Calculated properties

[HSE06] Br₂K₄O [I4/mmm], (001) face, K-terminated, with Br beneath, from the bulk band edges: surface electron affinity = 1.08 eV
[r²SCAN+U] Tutton salt K₂Ni(SO₄)₂·6H₂O, (010) face, O-terminated, with H beneath, from the bulk band edges: surface electron affinity = 1.78 eV